First-principles data

r2SCAN+rVV10 with HSE06 band edges predicts that P63/mmc InGaO3(10-10) on Pbam Pb3O4(110) has a valence band offset ΔE_v (positive if lower in Pb3O4) of -0.716 eV and a conduction band offset ΔE_c (positive if lower in Pb3O4) of 0.839 eV.
r2SCAN+rVV10 with HSE06 band edges gives cubic SrTiO3(100) grown on cubic MnSe(100) a valence band offset ΔE_v (positive if lower in MnSe) of -2.92 eV and a conduction band offset ΔE_c (positive if lower in MnSe) of -1.78 eV.